{"formula": "rhombohedral LiCu₃", "sg": "R3̄m, rhombohedral", "xc": "SevenNet-l3i5 (machine-learned potential)", "unit cell volume (hexagonal axes, Z = 3) [Å³]": 142.5}
{"formula": "monoclinic SrPb₅Te₆", "sg": "C2/m, monoclinic", "xc": "hybrid DFT (HSE06)", "cell volume V [Å³]": 844.7, "number of formula units Z": 2}
{"formula": "hexagonal WSTe", "sg": "P6₃mc, hexagonal", "xc": "r2SCAN+D3(BJ)", "cell volume V [Å³]": 127.3, "number of formula units Z": 2}
{"formula": "tetragonal silicon(IV) oxide", "sg": "P4̄, tetragonal", "xc": "DFT (PBEsol)", "cell volume V [Å³]": 588.3, "number of formula units Z": 10}
{"formula": "LaNbO4", "sg": "Cmc21", "xc": "rMS-RPBEl", "volume of the conventional unit cell (Z = 4) [Å³]": 337.6}
{"formula": "BaCaNi2Si2", "sg": "P4mm", "xc": "vdW-DF3-opt2", "conventional cell volume [Å³]": 132.4, "number of formula units Z": 1}
{"formula": "orthorhombic Ga₂Mg₃Bi₃", "sg": "Fmmm, orthorhombic", "xc": "PET-MAD-S 1.6 (machine-learned potential)", "unit-cell volume [Å³]": 789.0, "number of formula units Z": 4}
{"formula": "Pb3S4", "sg": "Pbam", "xc": "DFT (r2SCAN)", "cell volume V (14 atoms) [Å³]": 379.1}
{"formula": "MoO3", "sg": "P63", "xc": "DFT (r2SCAN)", "volume of the unit cell (8 atoms) [Å³]": 97.69}
{"formula": "PtTa2Te6", "sg": "C2/m", "xc": "r2SCAN+rVV10", "cell volume (18 atoms) [Å³]": 494.9, "volume per atom [Å³]": 27.50}
{"formula": "trigonal Cu₂CoAlO₄", "sg": "P3̄m1, trigonal", "xc": "CHGNet 0.3.0 (machine-learned potential)", "unit cell volume [Å³]": 81.88, "number of formula units Z": 1, "volume per atom [Å³]": 10.23}
{"formula": "TmBiO3", "sg": "R3c", "xc": "DFT (r2SCAN)", "unit cell volume (hexagonal axes, 30 atoms) [Å³]": 458.7, "volume per atom [Å³]": 15.29}
{"formula": "Ta3V2", "sg": "Fmmm", "xc": "N12", "cell volume [Å³]": 317.0, "number of formula units Z": 4}
{"formula": "orthorhombic Ga₃NAs₂", "sg": "Imm2, orthorhombic", "xc": "PET-MAD-S 1.6 (machine-learned potential)", "cell volume [Å³]": 219.9, "number of atoms in the cell": 12}
{"formula": "trigonal Ca₆As₃Br₂Cl", "sg": "P31m, trigonal", "xc": "PET-OMAD-S (machine-learned potential)", "unit-cell volume [Å³]": 361.1, "number of atoms in the cell": 12}
{"formula": "monoclinic HPbSI", "sg": "C2/m, monoclinic", "xc": "optB86b-vdW", "conventional cell volume [Å³]": 408.3, "number of atoms in the cell": 16}